According to PBE, rutile MgF₂ has a unit cell volume of 68.25 Å³ and a number of atoms in the cell of 6.
According to r2SCAN, TcSb2 (space group Pnnm) has a cell volume of 134.6 Å³, a number of formula units Z of 2 and a volume per atom of 22.44 Å³.